At the DFT (r2SCAN) level, monoclinic Rb2MoO4 shows a c_v at 298 K of 0.426 kJ/(kg K).